DFT results

crystal	symmetry	system	method	remark	result
CuZnSi2O6	C2/c, no. 15	-	r2SCAN+U	-	largest local spin moment inside an integration sphere 0.76 μ_B
W3MoSe4S4	P-6m2, no. 187	at 300 K	r2SCAN+rVV10	-	lattice thermal conductivity 65 W m-1 K-1; isotopically pure lattice thermal conductivity 78 W m-1 K-1; lattice thermal conductivity at a grain size of 100 nm 21 W m-1 K-1; lattice component of thermal diffusivity 34 mm²/s; volumetric heat capacity at constant volume 1.89 MJ/(m³ K); anharmonic phonon linewidth as a percentage of phonon frequency (weighted by heat capacity) 0.19
NdAlGe2O7	P21/c	-	r²SCAN	-	energy separation between the two highest valence bands 0.00 eV
Se0.37S0.24Ge0.2As0.19 glass	-	-	r2SCAN+rVV10	a learned potential made the glass; this method failed its lab check; its conductivities tend to be low	Allen-Feldman thermal conductivity at 300 K 0.159 W m-1 K-1; thermal diffusivity (300 K) 0.121 mm²/s
CdSnP2 (110)/rhombohedral MoS2 (0001)	-	-	r2SCAN+rVV10	-	interface separation energy 0.26 J m⁻²; shortest nearest-neighbour distance across the interface 3.10 Å; interface dipole -0.07 eV
KNiAs	C2/m, no. 12	-	r2SCAN+rVV10	-	real part of the relative permittivity at 633 nm 0.26; imaginary part of the dielectric function at 633 nm 2.9
Cs3PmSb2O6	P-3m1	-	HSE	4f levels left out	computed minimum direct band gap 3.94 eV; computed fundamental gap including spin–orbit effects 3.88 eV; computed direct band gap with SOC 3.89 eV
Ba2Ag4AuZn3	P-4m2, no. 115	-	r²SCAN	-	occupation n_5p per Ba atom 6.0; occupied Ba 5p band centre relative to EF -13.92 eV; occupation n_4d per Ag atom 9.9; occupied Ag 4d band centre relative to EF -5.04 eV; occupation n_5d per Au atom 9.8; occupied Au 5d band centre relative to EF -4.37 eV
amorphous SnO2	-	interstitial Cl, mean over sites	HSE	this method failed its lab check; a learned potential made the glass	(0/-1) thermodynamic transition level above the valence band edge 1.73 eV; (0/-1) thermodynamic transition level below the conduction band edge 0.58 eV; (+1/-1) thermodynamic transition level above the valence band edge 2.07 eV; (+1/-1) thermodynamic transition level below the conduction band edge 0.24 eV
InSn2Bi	Fm-3m, no. 225	-	r2SCAN+rVV10	-	computed fundamental gap including spin–orbit effects 0.00 eV
Cu2GaAlSe2S2	C2, no. 5	-	r²SCAN	-	V/N 20 A^3/atom
Na2Cu3Ge4O12	P-1, no. 2	-	r2SCAN and HSE06	-	vibrational frequency with the highest IR intensity 739 cm^-1; infrared intensity IIR of the strongest IR-active phonon 2279 km/mol; total intensity of the IR-active modes 11108 km/mol; highest LO frequency of the IR-active modes 916 cm^-1
Rh4Zn2GaSn	P4/mmm, no. 123	-	r²SCAN	-	Fermi-level DOS including spin-orbit effects 0.16 per eV per atom
HfAuSi	C2/m, no. 12	-	r²SCAN	-	G-modulus 61.8 GPa; elastic modulus (E) 165 GPa; Poisson ratio 0.33; calculated density 13.1 g/cm³; bulk modulus B 164 GPa; Ranganathan–Ostoja-Starzewski anisotropy index 0.25
MgHf2Zn6	P6/mmm, no. 191	-	r²SCAN	-	bare intraband plasma frequency ħω_p 4.08 eV; minimum principal-axis bare plasma energy ħω_p,min 3.45 eV; lowest plasmon energy 14.96 eV; −Re(ε)/Im(ε) at a wavelength of 633 nm 0.12; opaque-surface solar absorptance α_sol 39 %; visible light transmittance of a 10 nm film 24 %
Cd3Te2S	Cc, no. 9	-	r²SCAN	-	total magnetic moment per atom 0.0 μ_B/atom